Computed values

When Ag3CrF6 [R-3c, #167] is calculated with HSE, the calculated band gap is 3.55 eV.
When 1L-GaSe on a Bi(01-12) electrode is calculated with r²SCAN+rVV10 with HSE06 band edges (remark: this method failed a lab check: a barrier's change between two contacts, against spectra), the n-type Schottky barrier height is 0.818 eV and the p-type Schottky barrier height is 2.17 eV.
We ran r²SCAN+rVV10 on NbW5Mo2 [P42/mmc] and found that its density of states within about 0.4 eV of the Fermi energy is 0.422 states/eV per atom.
We ran r²SCAN on Ag8CuF6 [P-1, #2] and found that its magnetic moment is 0.06 μB/atom.
We ran r²SCAN on Pd3Ni3Ag2AuSn6 [R3, #146] (-2% isotropic strain within the (10-10) plane) and found that its density of states within about 0.4 eV of the Fermi energy is 0.332 states/eV per atom, its energy relative to the unstrained structure is 8.632 meV/atom and its mean in-plane normal stress in the tension-positive convention is -4.179 GPa.
We ran r²SCAN + spin-orbit coupling on p-type conduction in ZnGaAlTe3Se [P1, #1] and found that its maximum power factor divided by relaxation time at room temperature with a Seebeck coefficient magnitude of at least 100 μV/K is 5.5 ×10¹⁰ W/(m K² s) and its maximum power factor divided by relaxation time at 600 K with a Seebeck coefficient magnitude of at least 100 μV/K is 25 ×10¹⁰ W/(m K² s).
When KVO2(SO4)·H2O [P212121] is calculated with r²SCAN shifted to the HSE06 gap, the direct absorption onset at α = 1 μm⁻¹ is 3.08 eV, the calculated absorption edge offset above E_g is 0.00 eV, the direct absorption onset at α = 10 μm⁻¹ is 3.84 eV, the direct-transition absorption coefficient α(589 nm) is 0.00 per μm and the ideal PCE at 0.5 μm absorber thickness (direct transitions only) is 3.4 %.
We ran r²SCAN+rVV10 on Cs4Pa3PuS12 [Im-3m] and found that its energy above the convex hull is 42 meV/atom, its cohesion energy is 4.96 eV atom⁻¹ and its crystal density is 5.32 g/cm^3.
When KTlPbO2 [C2/m, #12] is calculated with r²SCAN+rVV10, the first-neighbor distance r(Pb–O) is 2.16 Å, the first-neighbor distance r(Tl–O) is 2.43 Å and the first-neighbor distance r(K–O) is 2.57 Å.
When NbVF6 [I4/mmm, #139] (ε = +1% along [110], all other strain components zero) is calculated with GGA-PBEsol, the density of states within about 0.4 eV of the Fermi energy is 0.518 states/eV per atom, the maximum phonon frequency at Γ (simulation cell) is 543.2 cm^-1, the largest atomic spin magnetic moment is 1.998 Bohr magnetons, the energy relative to the unstrained structure is 1.198 meV/atom and the axial stress under uniaxial loading (tensile positive) is 2.378 GPa.
When the (11-20) surface plane of Sr2AuN [R-3m, #166] (5.7-Å-thick slab) is calculated with r²SCAN+SOC (remark: doubtful: it includes the strain energy of another functional's geometry), the surface energy σ is 0.84 J/m2.
We ran r²SCAN+rVV10 with HSE06 band edges on P42/mnm TiO2(100) on top of R-3m CuRhO2(01-12) and found that its valence band lineup (film measured from the substrate) is -1.60 eV and its conduction band lineup (film measured from the substrate) is -0.52 eV.
When LaPd2Al2 [I4/mmm, #139] is calculated with r²SCAN, the electric field gradient V_zz at La is 8.36 ×10²¹ V/m², the η_Q(La) is 0.00, the absolute value of the nuclear quadrupole coupling constant of lanthanum is 41.6 MHz, the maximum lanthanum nuclear quadrupole resonance (NQR) frequency is 8.92 MHz, the electric field gradient V_zz at Pd is -2.38 ×10²¹ V/m² and the η_Q(Pd) is 0.00.
When Sr2RhCoSi2 [P-4m2, #115] is calculated with SevenNet-l3i5 (machine-learned potential), the atomic volume is 24.7 A^3/atom.
We ran GGA-PBEsol on ScNbC2 [R-3m] and found that its ΔH_f is -0.68 eV atom⁻¹.
We ran r²SCAN on La2Cu4AgGe3 [P-4m2, #115] and found that its n(Ag 4d) per atom summed over filled states is 9.8, its centroid of the occupied Ag 4d PDOS (E_F = 0) is -5.43 eV, its n(Ge 4s) per atom summed over filled states is 1.5, its centroid of the occupied Ge 4s PDOS (E_F = 0) is -8.73 eV, its n(Ge 4p) per atom summed over filled states is 3.3 and its centroid of the occupied Ge 4p PDOS (E_F = 0) is -2.79 eV.
When electron transport in LaAuTeS [R-3m, #166] is calculated with r²SCAN + spin-orbit coupling (remark: The undoped crystal's own electrons and holes change the coefficient by 10 μV/K or more up to 10¹⁹ per cm³ at 300 K, up to 10¹⁹ at 600 K and up to 10¹⁹ at 900 K, and the second set's often at heavier doping and lower temperature too. Those values hang on the gap, and on giving electrons and holes the same relaxation time. r2SCAN can close a real gap), the 900 K Seebeck coefficient when doped to 1e+18 carriers per cubic centimeter is -34 μV/K, the 900 K Seebeck coefficient when doped to 1e+19 carriers per cubic centimeter is -48 μV/K and the 900 K Seebeck coefficient when doped to 1e+20 carriers per cubic centimeter is -65 μV/K.
When TaPtS3Se [Pm] is calculated with TPSS, the density of states within about 0.4 eV of the Fermi energy is 0.390 states/eV per atom.
When Mg2Pd8Al [C2/m] is calculated with r²SCAN, the palladium 4d density of states at the Fermi energy per eV per palladium atom is 0.25 and the aluminum 3p density of states at the Fermi energy per eV per aluminum atom is 0.33.
We ran r²SCAN on Pt2O2F3 [C2/c, #15] and found that its magnetic moment is 0.00 μB/atom.
When LaPdHg [P-62m, #189] is calculated with r²SCAN (remark: metallic, and in good metals electrons carry most of the heat), the Wiedemann–Franz estimate of κ_e at room temperature is 15 W/m·K, the ratio of bulk modulus to shear modulus is 3.33, the longitudinal elastic wave velocity (v_l) is 3.33 km s⁻¹, the transverse elastic wave velocity v_t is 1.54 km s⁻¹, the Debye velocity is 1.74 km s⁻¹, the Debye temp. is 180 K and the theoretical minimum κ_L is 0.43 W/m·K.
When the (001) surface plane of Y3ScAg4 [P4/mmm, #123] (outermost layer Y, subsurface Ag, Y and Ag and, on the other side, outermost layer Ag, subsurface Y and Ag) is calculated with r²SCAN, the γ_avg is 1.28 J/m2 and the directionally averaged mean tensile surface stress f is 0.9 N/m.
We ran GGA-PBEsol on ScSO [Cmce, #64] (remark: doubtful) and found that its static dielectric constant is 22.6.
When LaAgAl4Ge2 [R-3m, #166] is calculated with r²SCAN, the n(Al 3p) per atom summed over filled states is 2.0, the centroid of the occupied Al 3p PDOS (E_F = 0) is -4.13 eV, the n(Ge 4s) per atom summed over filled states is 1.3, the centroid of the occupied Ge 4s PDOS (E_F = 0) is -9.19 eV, the n(Ge 4p) per atom summed over filled states is 3.1 and the centroid of the occupied Ge 4p PDOS (E_F = 0) is -3.23 eV.